First-principles data

With DFT (r2SCAN), we obtain for MgLi₂S₂ (space group P4₂/nmc) a net magnetisation per formula unit of 0.00 μ_B. With DFT (r2SCAN), we obtain for FeZn (space group P4/mmm) a net magnetic moment of 2.5 μB/formula unit. With r2SCAN+rVV10, we obtain for In₂Y₆O (space group Fm3̄m) (remark: the magnetic order is undecided) a net magnetic moment of 0.00 μB/formula unit. Calculations on beryllium oxide (space group Pbam) with DFT (r2SCAN) yield a total magnetic moment per formula unit of 0.00 μB. Calculations on ErOH (space group F-43m) with PBEsol+U+SOC (remark: another spin order may be lower) yield a magnetic moment of 2.85 μB per formula unit. With DFT (r2SCAN), we obtain for PbAu (space group P6₃/mmc) a net magnetisation per formula unit of 0.00 μ_B. Calculations on FeCo2Ge (space group Fm-3m) with WC yield a net magnetic moment of 5.36 μB/formula unit. With DFT-PBE, we obtain for EuO2H (space group R-3m) a net magnetic moment of 6.0 μB per formula unit. Calculations on Al₁₁Ni₁₂Si (space group P3) with DFT (r2SCAN) yield a net moment per formula unit of 0.00 μB. With DFT (r2SCAN), we obtain for VHfN₂ (space group P4/mmm) (remark: not the ground state; doubtful) a magnetic moment per formula unit of 2.14 μB. With DFT (r2SCAN), we obtain for AgCoNb (space group P6₃/mmc) (remark: another spin order may be lower) a total magnetic moment of 1.28 μB per formula unit. With r2SCAN+U, we obtain for CeSrO₂Br (space group Cmc2₁) a total spin moment of 1.0 μB/formula unit. With r2SCAN+rVV10, we obtain for Ag₂KAsSe₄ (space group I222) a total magnetic moment of 0.00 μB/formula unit. With DFT (r2SCAN), we obtain for Pd₂Ir₂Co (space group P3̄m1) a net magnetic moment of 0.00 μB/formula unit. Calculations on NpCsSeS (space group P3̄m1) with r2SCAN+rVV10 yield a magnetic moment of 4.0 μB/formula unit. With DFT (r2SCAN), we obtain for Ga3AlAs4 (space group I-42m) a magnetic moment per formula unit of 0.00 μB.